DFT results

## C6H8CdN10O2 in Fdd2, No. 43
r2SCAN+rVV10 results
calculated band gap: 4.69 eV

## MnCo in Pm-3m, No. 221, +4.5% uniaxial strain along [001], other dimensions held
DFT (LDA) results
calculated band gap: 0.00 eV

## K2TiH2F8 in P21/c, No. 14
hybrid DFT (HSE06) results
calculated band gap: 7.03 eV

## SrCCl in C2/m
hybrid DFT (HSE06) results
calculated band gap: 5.09 eV